Calculated properties

| compound | space group | theory | n type limit below conduction band [eV] |
|---|---|---|---|
| Ga2TeSe2 | I41md, #109 | r2SCAN+rVV10 with HSE06 band edges | 0.23 |